Simulation summary

Crystal, Space group, Functional, Result
PtCaGe3, "I4mm, tetragonal", DFT (r2SCAN), unit cell volume 198.0 Å³; number of atoms in the cell 10; volume per atom 19.80 Å³
CrZn3O6, "R3, rhombohedral", OFR2, volume of the conventional unit cell (hexagonal axes) 317.0 Å³; number of formula units Z 3
hcp gallium, -, WC, cell volume V (2 atoms) 36.06 Å³
ordered Cd0.5Hg0.5C2N2S2, "I-4, tetragonal", OFR2, cell volume (28 atoms) 533.3 Å³
Rb3AuC4N4, R3c, r²SCAN0, "volume of the unit cell (hexagonal axes, Z = 6) 1601 Å³"
PdMnSr4O6, "C2/m, monoclinic", DFT-PBEsol, unit-cell volume (24 atoms) 347.9 Å³
Ir2Ca3Sr2, "C2/m, monoclinic", DFT (r2SCAN), unit cell volume (Z = 2) 409.9 Å³
tungstic oxide, "P-421m, tetragonal", DFT (LDA), volume of the conventional unit cell 217.9 Å³; number of atoms in the cell 16
rock salt mercuric telluride, -, DFT (LDA), unit cell volume 209.7 Å³; number of formula units Z 4
IrGe2, "Pnnm, orthorhombic", r²SCAN+rVV10, volume of the unit cell 101.9 Å³; number of formula units Z 2
Ga5P2Sb3, "Imm2, orthorhombic", DFT (r2SCAN), unit cell volume 501.3 Å³; number of formula units Z 2
Ga2AlAg3Au3Y3, "Imm2, orthorhombic", DFT-PBEsol, unit-cell volume 457.5 Å³; number of formula units Z 2; volume per atom 19.06 Å³
YScSbAsO8, I-4m2, HISS, conventional cell volume 308.2 Å³; number of atoms in the cell 24
CuRuLa2, "Amm2, orthorhombic", DFT (r2SCAN), volume of the conventional unit cell (Z = 2) 190.4 Å³
Ag2MgSiSe4, "I-42m, tetragonal", hybrid DFT (HSE06), cell volume 404.9 Å³; number of formula units Z 2
NiAgSb2, "P-3m1, trigonal", DFT-PBEsol, cell volume V (Z = 1) 79.84 Å³
L12 Pd3Ti, -, mBEEF, conventional cell volume 58.12 Å³; number of formula units Z 1; volume per atom 14.53 Å³
Ru5Nb3TaTi, "Pm, monoclinic", SevenNet-l3i5 (machine-learned potential), unit-cell volume (10 atoms) 159.2 Å³
Au5Fe2As3, "Pmn21, orthorhombic", r²SCAN+rVV10, unit cell volume 970.8 Å³; number of formula units Z 6
BaAgN, C2/c, PET-MAD-S 1.6 (machine-learned potential), unit-cell volume (36 atoms) 816.5 Å³
SrCuAl2Si, I4mm, DFT (r2SCAN), volume of the unit cell 190.3 Å³; number of atoms in the cell 10
Ga2ZnSc3, "P-3m1, trigonal", DFT (r2SCAN), unit cell volume (Z = 2) 222.2 Å³
Cd3S2Te, "I-4m2, tetragonal", DFT-PBE, cell volume (12 atoms) 349.8 Å³
CaAg2Se2, I4/mmm, DFT (r2SCAN), conventional cell volume 223.9 Å³; number of atoms in the cell 10
ReK2Cl2F4, "P-1, triclinic", DFT (r2SCAN), unit cell volume 366.8 Å³; number of formula units Z 2
AlPd4Sc2La, "R-3m, rhombohedral", DFT (r2SCAN), "unit cell volume (hexagonal axes, 24 atoms) 465.8 Å³"
PtRb2C2, "P-3m1, trigonal", optB88-vdW, unit-cell volume (Z = 1) 132.7 Å³
MoYN3, "C2/c, monoclinic", DFT-PBEsol, volume of the conventional unit cell (40 atoms) 576.6 Å³
Pd2NiCo4Fe, "Cm, monoclinic", DFT (r2SCAN), cell volume 388.1 Å³; number of formula units Z 4
wurtzite-derived zinc antimony nitride, "Cmc21, orthorhombic", DFT-PBE, volume of the conventional unit cell 320.2 Å³; number of atoms in the cell 24
Ga5P3Se3, "Pmm2, orthorhombic", r²SCAN+rVV10, conventional cell volume (Z = 1) 242.8 Å³
GdBaSb, "I4/mmm, tetragonal", DFT (r2SCAN), volume of the unit cell (Z = 4) 440.8 Å³; volume per atom 36.73 Å³